- GeO in Pca2₁, bromine dopant on an oxygen site (BrO), site fraction 1/16: optB86b-vdW theoretical energy gap between occupied and unoccupied states 0.134 eV
- MgZrTa in Cmme: r²SCAN DOS at E_F 0.92 per eV per atom
- ZnGeO₃ in Amm2, uniaxial [010] strain of +0.8%: r²SCAN softest optical mode frequency at q = 0 (negative if unstable) 62.20 1/cm, mean electronic dielectric constant ε_∞ 3.114, long-wavelength index of refraction (isotropic average) 1.765
- Ta₃MoN₂ in P3m1: RPA@r2SCAN formation energy per atom -0.66 eV/atom